Calculated properties

Crystal, Space group, Method, Result
tetragonal Au₃Rb₅Cs₂O₂, I4/mmm, DFT-r2SCAN, highest NQR line (O) 0.004 MHz
cubic DyLiRb₂Br₆, Fm3̄m, r2SCAN+rVV10, highest NQR line (Br) 32.0 MHz
RbCaCoH6, F-43m, DFT-r2SCAN, highest NQR line (H) 0.051 MHz
cubic MgRb₂GeCl₆, Fm3̄m, r2SCAN+rVV10, highest NQR line (Cl) 9.69 MHz